Simulation summary

CaPdIn (P6̄2m) by r2SCAN+rVV10 → second-highest principal plasma energy divided by the highest 1, α_sol (flat surface) 33 %, light transmittance τv of a layer of thickness 10 nm under daylight illumination 43 %, Q_LSP (−ε′/ε″) at 1550 nm 0.88, optical reflectance for 1550 nm light 81 %, absolute reflectance anisotropy between polarizations at 1550 nm 0 points